Computed values

r2SCAN run on CuHg₂GaS₄ [No. 82] finished: unit cell volume = 351.7 Å³, number of formula units Z = 2
r2SCAN run on Y₅Mn₂Bi [No. 140] finished: unit cell volume = 868.5 Å³, number of atoms in the cell = 32, volume per atom = 27.14 Å³
r2SCAN run on Sr₂CuGa [No. 38] finished: unit cell volume = 237.6 Å³, number of formula units Z = 2
B3LYP run on auricupride (Cu₃Au) finished: unit cell volume = 56.76 Å³, number of atoms in the cell = 4
r2SCAN run on WNiSi [No. 156] finished: unit cell volume (12 atoms) = 148.0 Å³
r2SCAN run on SiTeS [No. 14] finished: unit cell volume = 375.7 Å³, number of formula units Z = 4
r2SCAN run on NbWCN [No. 156] finished: unit cell volume (Z = 1) = 42.76 Å³, volume per atom = 10.69 Å³
SevenNet-l3i5 (machine-learned potential) run on HfZr₂Pt₂NiAl₃ [No. 46] finished: unit cell volume = 621.9 Å³, number of atoms in the cell = 36
rSCAN run on chalcopyrite LiGaSe₂ finished: unit cell volume (16 atoms) = 372.8 Å³, volume per atom = 23.30 Å³
r²SCAN+rVV10 run on FeInIrS₅ [No. 2] finished: unit cell volume (64 atoms) = 1142 Å³, volume per atom = 17.85 Å³
r2SCAN run on GeS₂ [No. 140] finished: unit cell volume (Z = 4) = 232.7 Å³
r2SCAN run on Al4SbAs3 [P21] finished: unit cell volume = 360.7 Å³, number of atoms in the cell = 16, volume per atom = 22.55 Å³
r2SCAN run on LiBa₄Ir₃N₆ [No. 229] finished: unit cell volume (Z = 2) = 564.5 Å³
r2SCAN run on Y₂GaC [No. 194] finished: unit cell volume (Z = 2) = 172.0 Å³
SevenNet-l3i5 (machine-learned potential) run on LiNO3 [R-3c] finished: unit cell volume (hexagonal axes) = 301.2 Å³, number of atoms in the cell = 30
optB88-vdW run on Ga₂AlP₃ [No. 186] finished: unit cell volume (12 atoms) = 255.9 Å³
BLYP run on Ga₂SnGeS₆ [No. 43] finished: unit cell volume = 4446 Å³, number of atoms in the cell = 160
TPSS run on AgBC₄P₂N₂ [No. 35] finished: unit cell volume = 463.7 Å³, number of formula units Z = 2
r²SCAN+rVV10 run on C₁₀H₂₂Cl₄Cu₂N₂ [No. 14] finished: unit cell volume (Z = 2) = 759.2 Å³, volume per atom = 9.490 Å³
r2SCAN run on MgTe [P42/mnm] finished: unit cell volume (Z = 4) = 281.9 Å³, volume per atom = 35.23 Å³
HISS run on NiCu [No. 59] (remark: doubtful) finished: unit cell volume (Z = 2) = 48.40 Å³, volume per atom = 12.10 Å³
r²SCAN+rVV10 run on BiMg₂InTe₂ [No. 156] finished: unit cell volume (Z = 1) = 209.9 Å³, volume per atom = 34.99 Å³
r²SCAN+U run on CaCeAlGeO₆ [No. 146] finished: unit cell volume (hexagonal axes) = 318.0 Å³, number of atoms in the cell = 30, volume per atom = 10.60 Å³
r2SCAN run on GdPd [No. 63] finished: unit cell volume = 182.8 Å³, number of formula units Z = 4, volume per atom = 22.85 Å³